Formula & Space group & Method & Result \\
\hline
HfTa2Mn3 & P4/mmm & PBEsol+DMFT & Sommerfeld coefficient γ 20.352 mJ/(mol K²) \\
TiCoIr2 & P4/mmm & r2SCAN meta-GGA & E_above_hull 38 meV atom⁻¹; energy of cohesion 6.52 eV/atom; total DOS at the Fermi energy 0.73 per eV per atom; bare Sommerfeld coefficient 6.88 mJ/(mol K²); mass density 15.08 g/cm^3; formation enthalpy with spin-orbit coupling -0.603 eV/atom \\
CuRh$_{5}$ & P$\bar{3}$m1 & PBEsol+DMFT & Sommerfeld coefficient γ 21.318 mJ/(mol K²) \\
AgCuRh & P4/nmm & r2SCAN meta-GGA & E_above_hull 70 meV atom⁻¹; energy of cohesion 4.00 eV/atom; total DOS at the Fermi energy 0.60 per eV per atom; bare Sommerfeld coefficient 4.29 mJ/(mol K²); mass density 10.71 g/cm^3 \\
InPt$_{2}$Y & Amm2 & r2SCAN meta-GGA & E_above_hull 52 meV atom⁻¹; energy of cohesion 5.49 eV/atom; total DOS at the Fermi energy 0.31 per eV per atom; bare Sommerfeld coefficient 2.92 mJ/(mol K²); mass density 12.05 g/cm^3; formation enthalpy with spin-orbit coupling -0.980 eV/atom \\
CoCaC & P2$_{1}$/c & r²SCAN, harmonic, at constant volume & constant-volume heat capacity at 298 K (r2SCAN, harmonic approximation) 60.0 J/(mol K) \\
PtCuPSe$_{2}$ & Cmc2$_{1}$ & r2SCAN meta-GGA & E_above_hull 20 meV atom⁻¹; energy of cohesion 4.04 eV/atom; total DOS at the Fermi energy 0.08 per eV per atom; bare Sommerfeld coefficient 0.90 mJ/(mol K²); mass density 8.03 g/cm^3; formation enthalpy with spin-orbit coupling -0.432 eV/atom \\
ZnAg$_{2}$GeTe$_{4}$ & I$\bar{4}$2m & r²SCAN+rVV10 & E_above_hull 30 meV atom⁻¹; energy of cohesion 2.91 eV/atom; total DOS at the Fermi energy 0.03 per eV per atom; bare Sommerfeld coefficient 0.56 mJ/(mol K²); mass density 5.97 g/cm^3; formation enthalpy with spin-orbit coupling -0.148 eV/atom \\